First-principles data

1. CaZrZn17 (space group R3m): DFT-r2SCAN interband ε2 (0.5 eV) 111, interband ε2 (0.75 eV) 73, interband ε2 (1 eV) 51, interband ε2 (1.25 eV) 34, interband ε2 (1.5 eV) 32, interband ε2 (2 eV) 27
2. tetragonal Ag6AuGa (space group P4/mmm): DFT-r2SCAN interband ε2 (3 eV) 1.9, interband ε2 (5 eV) 3.9